Calculated properties

LiAg(NO3)2 in C2/c by r²SCAN => formation energy -0.63 eV per atom
SrTiSi2O7 in Cmcm by LDA (remark: doubtful: it includes the strain energy of another functional's geometry) => formation energy -3.24 eV per atom
Ni0.875Zn0.125TiO3 in R-3, random mixed crystal by r2SCAN+U => formation energy -2.50 eV per atom
TlMnF6 in R-3 by AM05 (remark: doubtful: it includes the strain energy of another functional's geometry) => formation energy -2.06 eV per atom
Cd6STe5 in C2/m by GGA-PBEsol => formation energy -0.29 eV per atom
In3Zr3TiS8 in R-3m by r²SCAN => formation energy -1.33 eV per atom
AgInS2 in R-3m by GGA-PBEsol => formation energy -0.40 eV per atom
Ba2LaSnSe5 in Cmc2_1 by r2SCAN+rVV10 => formation energy -1.84 eV per atom
NaTlCaO3 in P2_1/m by r²SCAN => formation energy -1.86 eV per atom
HgGaBr4 in P-1 by LDA (remark: doubtful: it includes the strain energy of another functional's geometry) => formation energy -0.94 eV per atom
CsNa4CuO2Se in P4/mmm by r2SCAN+D3(BJ) => formation energy -1.15 eV per atom
Ru2O3(SO3) in P-1 by r2SCAN+rVV10 => formation energy -1.12 eV per atom
Cu2V6O15 in C2/m by r²SCAN => formation energy -2.29 eV per atom
dimorphite (As4S3) in Pnma by r²SCAN => formation energy -0.14 eV per atom
LiIr in P-6m2 by OFR2 => formation energy -0.22 eV per atom
In2Se3 in Cc by r2SCAN+rVV10 => formation energy -0.67 eV per atom; vs experimental value: In2Se3 (SOL-A): formation enthalpy = -78 kcal/mol (298 K)